Computed values

## K3Pt4Cd4 (I-43m)
r²SCAN results
M_tot per f.u.: 0.00 μB

## chromium(II,III) oxide (P-1)
HSE results
M_tot per f.u.: 0.00 μB

## TlLaThN2 (I4mm)
r²SCAN results
M_tot per f.u.: 0.00 μB

## alpha-lithium iridate (C2/m)
revPBE+D3 results
remark: in its own antiferromagnetic order
M_tot per f.u.: 0.00 μB

## tetragonal FeTe (P4/nmm)
optB86b-vdW results
remark: in its own antiferromagnetic order
M_tot per f.u.: 0.00 μB

## ScAl (Cmcm)
r²SCAN results
M_tot per f.u.: 0.33 μB

## calcium carbonate (Ama2)
PBE0 results
M_tot per f.u.: 0.00 μB

## Ru4Pt4Sb (Cmmm)
r²SCAN results
M_tot per f.u.: 0.00 μB

## SbAsSe4 (P1)
r2SCAN+rVV10 results
M_tot per f.u.: 0.00 μB

## MnIn12 (Im-3)
LDA (VWN) results
remark: other calculations of this phase find no net moment
M_tot per f.u.: 3.52 μB

## Y2SeF4 (R-3m)
r2SCAN+rVV10 results
M_tot per f.u.: 0.00 μB

## CaCr4C4 (I4/m)
GGA-PBEsol results
M_tot per f.u.: 0.00 μB

## NaPb2BiTe4 (P1)
r2SCAN+rVV10 results
M_tot per f.u.: 0.00 μB

## spinel CdIn2Se4 (Fd-3m)
r2SCAN+rVV10 results
M_tot per f.u.: 0.00 μB

## BaCaAgZn (Amm2)
r²SCAN results
M_tot per f.u.: 0.17 μB

## Sn2MoO4 (P2_1/c)
r2SCAN+rVV10 results
M_tot per f.u.: 0.00 μB

## ScMnNi2 (P4/mmm)
optPBE-vdW results
M_tot per f.u.: 3.88 μB

## MnV2S4 (P-1)
PBEsol+SOC results
remark: not the ground state
M_tot per f.u.: 0.00 μB

## K2GeCl6 (P-3m1)
r2SCAN+rVV10 results
M_tot per f.u.: 0.00 μB

## MnTeO3 (Cc)
r2SCAN+U results
M_tot per f.u.: 0.00 μB

## Ni2Ag2F7 (C2/m)
PBE+U results
remark: another spin order may be lower
M_tot per f.u.: 2.00 μB

## Hf3ZrSi2 (P-62m)
r²SCAN results
M_tot per f.u.: 0.00 μB

## Fe3Cd (Pm-3n)
PBEsol+SOC results
remark: another spin order may be lower
M_tot per f.u.: 7.47 μB

## Ti4Fe2As3 (Amm2)
r²SCAN results
M_tot per f.u.: 0.00 μB

## LiHBrCl (Pmn2_1)
r²SCAN results
M_tot per f.u.: 0.00 μB

## cesium tungstate (Fd-3m)
r²SCAN results
M_tot per f.u.: 0.00 μB

## CrFe5Al4 (P4/mmm)
GGA-PBEsol results
remark: other calculations of this phase find no net moment
M_tot per f.u.: 1.27 μB

## TiTaS4 (Pmc21)
rev-vdW-DF2 results
M_tot per f.u.: 0.00 μB

## LiFePO4 (Pnma)
r2SCAN+rVV10 results
M_tot per f.u.: 0.00 μB

## CsTlRuBr6 (P4_2/mmc)
r²SCAN results
remark: another spin order may be lower
M_tot per f.u.: 2.00 μB

## Ag2ZnCoTeO6 (C2)
GGA-PBEsol results
remark: another spin order may be lower
M_tot per f.u.: 3.01 μB

## Ba2PtOsN2 (P-3m1)
r2SCAN+rVV10 results
M_tot per f.u.: 0.00 μB